* Li4OCl2 in I4/mmm, tetragonal: SevenNet-0 (machine-learned potential) bulk modulus 40 GPa
* CuNi3S8 in R-3, rhombohedral: r2SCAN bulk modulus 92 GPa
* Mo2Ir5Pt in Amm2: r2SCAN bulk modulus 352 GPa
* Hf2GaSi in P21/m: r2SCAN bulk modulus 145 GPa
* ordered TaW0.5Mo0.5N2 in P3m1, trigonal: PET-OMAD-S (machine-learned potential) bulk modulus 338 GPa
* AgAl4GeSb3 in P-43m: r2SCAN+D4 bulk modulus 62 GPa
* Hf3Zr3AlBi2 in P-62m, hexagonal: r2SCAN bulk modulus 108 GPa
* Hf5Zn in P-62m, hexagonal: HSE06 bulk modulus 104 GPa
* Ba2CuSe3 in Immm, orthorhombic: HSE06 bulk modulus 41 GPa
* IrIn4S2 in C2/m, monoclinic: r2SCAN+rVV10 bulk modulus 46 GPa
* Ca4O3F2 in C2/m, monoclinic: PBEsol bulk modulus 82 GPa
* Cr6WSi in Pm-3: r2SCAN bulk modulus 265 GPa
* MnRh5Ga4 in P4/mmm, tetragonal: r2SCAN bulk modulus 203 GPa
* Y6P5F in C2/m, monoclinic: r2SCAN bulk modulus 83 GPa
* KLaBr4 in P4/mmm, tetragonal: PBEsol bulk modulus 26 GPa
* α-GaPO4: r2SCAN bulk modulus 42 GPa
* Si2GeO6 in Cm, monoclinic: SevenNet-0 (machine-learned potential) bulk modulus 206 GPa
* MgRhBi in Cmcm: r2SCAN+rVV10 bulk modulus 97 GPa
* ScPt2Cd in P4/mmm, tetragonal: r2SCAN bulk modulus 153 GPa
* euclase (BeAlSiO4(OH)): BLYP bulk modulus 140 GPa [measured: bulk modulus 159 GPa (euclase, single crystal, isothermal, pressure derivative assumed 4, static compression)]
* Co7Al2 in P-3m1, trigonal: EAM (force field) bulk modulus 179 GPa
* Zr3Te2S4 in P3m1, trigonal: r2SCAN bulk modulus 23 GPa
* LiSr2GaAs2F2 in P-4m2, tetragonal: r2SCAN bulk modulus 57 GPa
* BaSbO3 in Fm-3m, cubic: r2SCAN bulk modulus 137 GPa